{"formula": "Ga4V8CN3", "sg": "P-3m1", "xc": "DFT (r2SCAN)", "magnetic moment per atom [μ_B/atom]": 0.00}
{"formula": "Bi4Te3Se3", "sg": "R3m", "xc": "r2SCAN+rVV10 and r2SCAN", "remark": "signs depend on the cell's orientation", "piezoelectric modulus e15 [C/m2]": -0.14, "piezoelectric modulus e22 [C/m2]": -0.12, "piezoelectric modulus e31 [C/m2]": -0.09, "piezoelectric modulus e33 [C/m2]": -0.24}
{"formula": "In(TeO3)Cl", "sg": "P21/c", "case": "electrons", "xc": "HSE06+SOC", "Seebeck coefficient α for a doping density of 1e+18/cm³ at room temperature [μV K⁻¹]": -517, "Seebeck coefficient α for a doping density of 1e+19/cm³ at room temperature [μV K⁻¹]": -322, "Seebeck coefficient α for a doping density of 1e+20/cm³ at room temperature [μV K⁻¹]": -153, "Seebeck coefficient α for a doping density of 1e+21/cm³ at room temperature [μV K⁻¹]": -70}
{"formula": "BiBa6Sb2At3", "sg": "C2/m", "xc": "r2SCAN+rVV10", "V_zz(Bi) [×10²¹ V/m²]": 11.2, "asymmetry parameter of the electric field gradient at Bi": 0.09, "modulus of the bismuth nuclear quadrupole coupling e²Qq/h [MHz]": 114, "highest zero-field quadrupole resonance frequency of the Bi nuclei [MHz]": 19.0, "V_zz(Sb) [×10²¹ V/m²]": 4.77, "asymmetry parameter of the electric field gradient at Sb": 0.06}
{"formula": "PMCA copper zinc tin sulphide", "case": "(001) in-plane biaxial strain of -1.2%", "xc": "PET-OMAD-S (machine-learned potential)", "lowest ω_opt(Γ) (< 0 if imaginary) [1/cm]": 65.28}
{"formula": "C14H20N6NiS4", "sg": "P-1", "xc": "r2SCAN+rVV10 shifted to the HSE06 gap", "index of refraction at 20° to the a-axis for a wavelength of 589 nm": 1.59, "refractive index at 589 nm at 20° to the c axis": 2.20, "n(589 nm) at 36° from the b axis": 2.31}
{"formula": "Se2F", "sg": "P1", "xc": "r2SCAN+rVV10", "bulk/shear modulus ratio": 1.89, "v_l [km/s]": 2.67, "v_t [km/s]": 1.49, "average sound speed v_avg [km/s]": 1.66, "T_Debye [K]": 176, "minimum lattice thermal conductivity [W/mK]": 0.40}
{"formula": "ZnMn3O10", "sg": "P-1", "xc": "hybrid DFT (HSE06)", "calculated electronic band gap [eV]": 3.67}
{"formula": "Bi3FeMo2O12", "sg": "C2/c", "xc": "hybrid DFT (HSE06)", "electronic contribution to the dielectric constant": 5.10, "refractive index n": 2.26, "optical birefringence": 0.097, "optical reflectivity at photon energies below E_g": 0.149, "optical polarizability [Å³ per formula unit]": 34.3}
{"formula": "V4O7F5", "sg": "P1", "case": "at 300 K", "xc": "r2SCAN+U", "lattice thermal conductivity [W/mK]": 3.5, "isotopically pure lattice thermal conductivity [W/mK]": 3.5, "κ_ph with boundary scattering for 100 nm grains [W/mK]": 3.1, "lattice thermal diffusivity (D_lat) [mm²/s]": 1.4, "C_V per unit volume [MJ/(m³ K)]": 2.51, "anharmonic phonon line width in % of frequency (heat-capacity-weighted average)": 2.7}
{"formula": "a-GeTe (atomic ratio Ge:Te = 30:70)", "xc": "r2SCAN with HSE06's shift", "remark": "a learned potential made the glass", "refractive index at a wavelength of 1550 nm": 4.434}
{"formula": "bismuth tungsten oxide", "sg": "Aea2", "case": "titanium on the tungsten site, site fraction 1/4", "xc": "DFT (r2SCAN)", "remark": "doubtful: the cell isn't fully relaxed", "ΔE_sub [eV]": 1.27}